Computed values

Formula	Space group	System	Functional	Remark	Result
Dy1 O2 Rb1	R-3m	carbon-on-oxygen substitution, in the growth that favours it most	r2SCAN with HSE06 band edges	further charges may be stable	formation energy with Fermi level in mid gap 4.85 eV
Al1 Cu2 Sr2	Immm	on the lattice of Sr2Zn2Al	DFT-PBEsol	-	density of states within about 0.2 eV of the Fermi level 0.646 states/eV per atom; Drude plasma energy (mean over directions) 3.900 eV; resistivity times mean free path, ρλ (mean over directions) 16.69 10⁻¹⁶ Ω m²
La4 N2 Se3	C2/c	manganese-on-lanthanum substitution, site 8f at 0.16 0.42 0.57	r2SCAN+rVV10 with HSE06 band edges	further charges may be stable	transition level below conduction band (+3/+2) 2.03 eV; transition level above valence band (+2/+1) 0.41 eV; transition level below conduction band (+2/+1) 1.97 eV; transition level above valence band (+1/0) 0.89 eV; transition level below conduction band (+1/0) 1.50 eV
Sc3 Te2	Pnma	-	DFT-HSE06	-	computed band gap 0.00 eV